Simulation summary

CdCN2 (R-3m, No. 166) by DFT-LDA → cell volume V (hexagonal axes) 151.1 Å³, number of formula units Z 3
Al4P3As (P-4m2, No. 115) by PET-OMAD-S (machine-learned potential) → cell volume V 168.3 Å³, number of atoms in the cell 8, volume per atom 21.04 Å³
Fe3Co2Pd (P-3m1) by DFT (PBEsol) → cell volume V 70.87 Å³, number of atoms in the cell 6
InGaN2 (P-4m2, No. 115) by DFT (PBE) → cell volume V 55.25 Å³, number of formula units Z 1, volume per atom 13.81 Å³